Calculated properties

| compound | symmetry | system | functional | remark | result |
|---|---|---|---|---|---|
| intermetallic La4ScGa5 | #123 | - | DFT-r2SCAN | - | elastic constant C11 82.3 GPa; elastic constant C12 48.1 GPa; elastic constant C13 48.5 GPa; elastic constant C33 89.2 GPa; elastic constant C44 41.0 GPa; elastic constant C66 51.7 GPa |
| R-3m B6As(10-11) on Fd-3m Si(110) | - | - | r²SCAN+rVV10 | - | work per unit area to separate the interface into two free surfaces 4.13 J m⁻²; shortest film–substrate distance 1.99 Å; interface dipole barrier 0.776 eV |
| cesium sodium chloride CsNa2Cl3 | #71 | - | r²SCAN+rVV10 | - | average Bader charge of Cs 0.86 e; average Bader charge of Na 0.88 e; average Bader charge of Cl -0.87 e |
| Ge1 In2 Mg1 N4 | #121 | point defect Cu_Mg, on 1 of 5 sublattice sites | DFT-HSE06 | - | computed maximum gap around the Fermi energy 1.800 eV; computed electronic gap between occupied and empty levels 1.800 eV; total spin magnetic moment of the cell 1 μ_B; maximum spin magnetic moment on a single atom 0.653 μ_B |
| barium niobium gold arsenide BaNbAuAs2 | #119 | with the lattice vectors of BaNbNiAs2 | DFT-r2SCAN | - | c-axis resistivity scaling figure of merit (ρ0λ) 34.66 10⁻¹⁶ Ω m² |
| chalcostibite CuSbS2 | Pnma | - | r²SCAN+rVV10 | - | nearest-neighbour Cu–S distance 2.27 Å; nearest-neighbour Sb–S distance 2.44 Å |
| manganese aluminum chromium oxide Mn3Al4Cr2O12 | #12 | - | r²SCAN+U | - | nearest-neighbour Al–O distance 1.91 Å; nearest-neighbour Cr–O distance 2.00 Å; nearest-neighbour Mn–O distance 2.02 Å |
| intermetallic Ba2ZnBi6 | #12 | - | r²SCAN+rVV10 | - | magnitude of the Zn quadrupole coupling constant 6.35 MHz; highest ν_NQR(Zn) 1.75 MHz |
| cesium rubidium potassium bromide Cs2RbK3Br6 | #12 | - | r²SCAN+rVV10 | - | energy spacing of the two uppermost valence bands 0.00 eV |
| copper zirconium sulfide Cu2ZrS3 | #12 | (001)-oriented surface, 12.8-Å-thick slab | SevenNet-l3i5 (machine-learned potential) | - | surface energy 0.4 J m⁻² |
| calcium oxide CaO2 | #15 | n-type carriers | r²SCAN + spin-orbit coupling | - | maximum PF/τ at room temperature 17 ×10¹⁰ W/(m K² s); maximum PF/τ at 600 K 38 ×10¹⁰ W/(m K² s); maximum PF/τ at 900 K 55 ×10¹⁰ W/(m K² s) |
| terbium nickel carbide TbNiC2 | #38 | - | DFT-r2SCAN | - | SC gap with 4f magnetism ignored 0.39 meV; pairing gap spread in the absence of 4f magnetic moments 35 %; London magnetic penetration depth with 4f moments neglected 77 nm; superconducting coherence length without 4f magnetic moments 140 nm; electronic specific heat coefficient γ including electron-phonon enhancement 4.1 mJ/(K² mol of formula units); spin-summed density of states at the Fermi energy 0.28 per eV per atom |
| Bi2MgIrO6 | P21/c | - | DFT-r2SCAN | - | elastic constant C11 177 GPa; elastic constant C12 82.7 GPa; elastic constant C13 63.7 GPa; elastic constant C22 164 GPa; elastic constant C23 68.0 GPa; elastic constant C33 187 GPa |
| Br2 H1 La1 | #160 | with the lattice vectors of LaHCl2 | HSE06+D3 | - | computed minimum direct band gap 4.742 eV |
| BaC2S2O6F6 | C2/c | holes | HSE06 + spin-orbit coupling | The holes are so heavy that they may hop rather than move in bands, which the calculation assumes | S (600 K, doping 1e+18 cm⁻³) 801 μV/K; S (600 K, doping 1e+19 cm⁻³) 602 μV/K; S (600 K, doping 1e+20 cm⁻³) 404 μV/K; S (600 K, doping 1e+21 cm⁻³) 202 μV/K |
| potassium aluminum selenide KAlSe2 | #166 | - | PET-OMat-S (machine-learned potential) | - | B0 43 GPa |
| nickel aluminum silicide Ni4AlSi3 | #187 | (10-11)-oriented surface, spin-restricted | DFT-r2SCAN | - | surface energy 1.7 J m⁻² |
| intermetallic Sc6FeCo | #139 | - | r²SCAN + spin-orbit coupling | - | magnetocrystalline anisotropy K 0.061 MJ/m³; magnetic anisotropy energy (MAE) 0.031 meV per magnetic atom; μ₀H_a 0.70 T; hardness parameter κ 1.26; theoretical limit of the magnetic energy product (BH)_max 10 kJ/m³; spin magnetization 0.22 T |
| yttrium nickel boride Y2NiB10 | #55 | - | DFT-r2SCAN | - | net spin moment 0.0 μB/atom |
| tantalum sulfide Ta3S2 | #39 | - | DFT-r2SCAN | - | L* (CIELAB colour) 76; redness (a*) 1; b* (CIELAB color) 3; C*ab 3 |
| Al1 Au1 S1 Se1 | #160 | - | DFT-r2SCAN | - | G-modulus 27 GPa; elastic modulus 72 GPa |
| actinium gold aluminum germanide Ac2Au3Al4Ge | #115 | - | DFT-r2SCAN | - | volume per atom 22 Å^3/atom |
| intermetallic La6IrAg5 | #65 | - | DFT-r2SCAN | - | formation energy from the elements -0.4 eV/atom |
| titanium niobium nitride TiNb5N3 | #8 | - | DFT (LDA) | doubtful: it includes the strain energy of another functional's geometry | formation energy from the elements -1.3 eV/atom |